| Compound | Symmetry | Method | Result |
|---|---|---|---|
| Zr2Nb3C2N3 | R3m | r²SCAN | cell volume (hexagonal axes) 345.9 Å³; number of formula units Z 3 |
| SrZn2F6 | P-31m | SevenNet-0 (machine-learned potential) | cell volume (Z = 1) 132.9 Å³; volume per atom 14.77 Å³ |
| D022 HfGa3 | I4/mmm | r²SCAN | cell volume (8 atoms) 134.2 Å³; volume per atom 16.77 Å³ |
| Be₄B | P4/nmm | r²SCAN0 | cell volume (10 atoms) 78.20 Å³ |
| Mg₂TiSiO₆ | R3 | r²SCAN | cell volume (hexagonal axes, Z = 3) 283.5 Å³ |
| AuBi₃O₆ | P2/m | WC | cell volume 154.0 Å³; number of formula units Z 1 |
| CoNb2O6 | Pbcn | r²SCAN | cell volume (36 atoms) 406.4 Å³ |
| Zn5Se4S | I-4 | r²SCAN | cell volume 441.2 Å³; number of atoms in the cell 20 |
| ScMoO2 | R-3m | MACE-MPA-0 (machine-learned potential) | cell volume (hexagonal axes, Z = 3) 173.0 Å³ |
| ScFe₂Co₂Ge₂ | Pnnm | GGA-PBE | cell volume (Z = 2) 192.1 Å³; volume per atom 13.72 Å³ |
| TlSrVO₄ | P2₁2₁2₁ | r²SCAN | cell volume (28 atoms) 444.6 Å³; volume per atom 15.88 Å³ |
| CaIn₂SiGe | C2/m | PET-MAD-S 1.6 (machine-learned potential) | cell volume 497.9 Å³; number of atoms in the cell 20 |
| Pb₂Si | Fm3̄m | GGA-PBEsol | cell volume (Z = 4) 341.6 Å³ |
| ZnBeTeSe | R3m | HSE06+D3 | cell volume (hexagonal axes) 260.3 Å³; number of formula units Z 3 |
| MgNi₅Sn | P4/mmm | BLYP | cell volume (7 atoms) 101.6 Å³ |
| Ti₆VW₃Si₆ | P312 | r²SCAN | cell volume 238.3 Å³; number of formula units Z 1; volume per atom 14.90 Å³ |
| zincblende GaN | - | WC | cell volume (8 atoms) 91.45 Å³ |
| Au₄Cd₁₀As | R3m | r²SCAN | cell volume (hexagonal axes, 45 atoms) 950.8 Å³ |
| V₂Pd₉Sn | P4/mmm | r²SCAN | cell volume 180.8 Å³; number of formula units Z 1; volume per atom 15.07 Å³ |
| YScGaAl₃N₆ | C2 | r²SCAN+rVV10 | cell volume 240.7 Å³; number of atoms in the cell 24; volume per atom 10.03 Å³ |
| TiGe | P2₁/m | GGA-PBEsol | cell volume 62.51 Å³; number of formula units Z 2 |
| Cu2HgSnTe4 | I-42m | r²SCAN | cell volume 483.8 Å³; number of atoms in the cell 16 |
| NaNbO3 | R3c | HSE | cell volume (hexagonal axes) 358.5 Å³; number of atoms in the cell 30; volume per atom 11.95 Å³ |
| Nb₃Ge₅As | C2 | r²SCAN+rVV10 | cell volume (18 atoms) 289.4 Å³ |
| TlCo₂SbO₆ | Cmcm | r²SCAN | cell volume 588.8 Å³; number of formula units Z 4 |
| CrB-type HfAl | Cmcm | BEEF-vdW | cell volume (Z = 4) 151.8 Å³; volume per atom 18.97 Å³ |
| Sr2RuCdO6 | C2/m | MACE-MPA-0 (machine-learned potential) | cell volume (20 atoms) 280.5 Å³; volume per atom 14.02 Å³ |
| SrTi2H6 | P-1 | r²SCAN | cell volume (Z = 8) 766.8 Å³; volume per atom 10.65 Å³ |
| MnPt₆Cu | P4/mmm | r²SCAN | cell volume 117.5 Å³; number of formula units Z 1 |
| ordered GeSe₀.₅Te₀.₅ | Cm | SevenNet-0 (machine-learned potential) | cell volume 643.6 Å³; number of atoms in the cell 24 |
| Ba4Sr3O2(O2)5 | I4/mmm | HSE | cell volume 623.6 Å³; number of formula units Z 2 |
| SrPtHg₈ | P4/mmm | r²SCAN | cell volume 245.4 Å³; number of atoms in the cell 10 |